Computed values

Crystal	Space group	Case	Functional	Remark	Result	experiment
RbPo	Pbam	-	r2SCAN shifted to the HSE06 gap + SOC	-	refractive index in the long-wavelength limit 3.00; optical dielectric constant 8.98; optical anisotropy Δn in the long-wavelength limit 1.405; optical birefringence at 589 nm 0.284; E_onset (direct absorption, α = 1/μm) 1.08 eV	-
hafnium(II) oxide	P-62m	-	r²SCAN	-	K0 225 GPa	-
IrNi4	I4/mmm	-	TASK	-	net magnetization 0.7 μB per atom	-
delta-elemental chromium	-	-	r²SCAN	-	room-temperature resistivity 21 μΩ·cm	Cr (bcc, Im-3m): resistivity 13 μΩ cm
BiMg3I3	I4_132	-	r2SCAN+rVV10	-	ΔHf -0.8 eV/atom	-
BaPtAuSn2	P4/nmm	-	r²SCAN	-	density 10.13 g/cm3; formation energy with respect to competing phases -21 meV/atom; cohesive energy 4.31 eV/atom; Fermi-level density of states 0.46 per eV per atom	-
Pt6AgSb	Fm-3m	-	r²SCAN	-	g(EF) 0.64 per eV per atom	-
La4PtCu3	Pmm2	-	GGA-PBEsol	-	ΔHf -0.4 eV/atom	-
Rb2NbCl6	I4/mmm	-	r2SCAN+rVV10	-	maximum sphere-projected spin moment 0.61 μ_B	-
YZr9O20	P1	-	r²SCAN	-	nearest-neighbour Zr–O distance 2.03 Å; nearest-neighbour Y–O distance 2.21 Å	-
La2Rh4Sb3	Cmce	-	r²SCAN	-	imaginary dielectric function ε2 (interband only) at 3 eV 14; imaginary dielectric function ε2 (interband only) at 5 eV 11	-
zinc-blende cadmium(II) telluride	-	arsenic diffusing interstitially, q = +1	RPA+ on HSE06's orbitals	this method missed its lab check	Em (3D) 0.62 eV	-
Zn2Mn2Nb2O9	P-3c1	-	r²SCAN	-	ΔHf -2.3 eV/atom	-
BaGa4O7	Pmn2_1	at a temperature of 300 K	r²SCAN	-	frequency below which phonons contribute 50% of κL in 100 nm grains 68 cm^-1; frequency below which phonons contribute 90% of κL in 100 nm grains 339 cm^-1	-
ZrTa5Al2C4	P-3m1	W substituting for Ta (site 3 of 3), 1 in 20	mTASK	-	DOS near EF (about ±0.4 eV) 0.220 states/eV per atom	-
BiPtTeO6	P-31c	-	r²SCAN	-	ħω_p (intraband, unscreened) 2.32 eV; smallest principal Drude plasma energy ħω_p 2.27 eV; lowest plasmon energy 1.45 eV; width of the transparent window on the high-energy side of the plasmon 0.74 eV; solar absorptivity of the opaque material 73 %; visible light transmittance of a 10 nm film 78 %	-
silicon ditelluride	-	substitutional aluminum on the silicon site (Al_Si) in a sheet, on 1 of 8 sublattice sites	TPSS	-	E_vac − EF 5.2 eV	-
NaGaGeO4	I-4	-	r2SCAN shifted to the HSE06 gap	-	no(589 nm) 1.66; refractive index at 589 nm for light polarized along c 1.64	-
FrKHfO3	Cmcm	-	r²SCAN	-	electron effective mass 0.40 m_e	-
diindium pentatelluride(I)	-	-	DFT-LDA	-	electron effective mass 0.18 m_e	-
LaV2O6(IO3)	Pbcm	interstitial La, in equilibrium with the phases into which the crystal would decompose	r2SCAN with HSE06 band edges	further charges may be stable	E_f(q = +3, EF = E_VBM) -1.42 eV; E_f(q = +2, EF = E_VBM) 1.03 eV	-
kermesite (antimony oxysulfide)	-	substitutional fluorine on the sulfur site (F_S), 2i site at (0.49, 0.21, 0.81)	HSE	-	(-/+) defect level above the top of the valence band 1.76 eV; (-/+) defect level below the bottom of the conduction band 0.19 eV	-
Ba2LuBiO6	R-3	-	r²SCAN	-	Froehlich coupling parameter of the electron polaron 1.78; stabilisation energy of the electron polaron 94 meV; electron polaron effective mass 0.52 m_e; hole–LO-phonon Fröhlich coupling αh 3.60; hole polaron stabilization energy 195 meV	-
melt-quenched amorphous C:H (19 at.% H, 2.482 g/cc)	-	-	r2SCAN+rVV10	a learned potential made the glass	minimum thermal conductivity κ_min at 300 K from the Cahill model 1.9 W/mK; Cahill-Pohl minimum thermal conductivity at high temperature 4.5 W/mK; vL 13.1 km s⁻¹; shear wave speed 7.80 km s⁻¹	-